Within SevenNet-0 (machine-learned potential), Ta3Nb3Zn2 (R-3) (2 + 2 superlattice) is found to have a shear modulus (Hill average) of 35.93 GPa, a Young's modulus (Hill average) of 100.7 GPa, a Poisson's ratio (Hill average) of 0.401, a longitudinal speed of sound in a polycrystal of 4.352 km/s, a transverse speed of sound in a polycrystal of 1.770 km/s and an elastic Debye temperature of 231.0 K.
Mo₃TiC₂Sn₂ (P3m1) was studied in DFT (PBEsol), where its shear modulus (Hill average) equals 73.54 GPa, its Young's modulus (Hill average) equals 194.6 GPa, its elastic constant C11 equals 276.5 GPa, its elastic constant C12 equals 134.4 GPa, its elastic constant C13 equals 132.1 GPa and its elastic constant C33 equals 297.9 GPa.
Ga₂AlNAs₂ (Imm2) was studied in PET-MAD-S 1.6 (machine-learned potential), where its shear modulus (Hill average) equals 52.93 GPa, its Young's modulus (Hill average) equals 133.4 GPa, its Poisson's ratio (Hill average) equals 0.260, its Vickers hardness (empirical estimate) equals 7.992 GPa, its longitudinal speed of sound in a polycrystal equals 5.690 km/s and its transverse speed of sound in a polycrystal equals 3.240 km/s.
ordered PbSnS₀.₅Te₁.₅ (Pmmm) was studied in PET-OMAD-S (machine-learned potential), where its shear modulus (Hill average) equals 22.11 GPa, its Young's modulus (Hill average) equals 57.16 GPa, its Poisson's ratio (Hill average) equals 0.292, its longitudinal speed of sound in a polycrystal equals 3.223 km/s, its transverse speed of sound in a polycrystal equals 1.746 km/s and its elastic Debye temperature equals 185.6 K.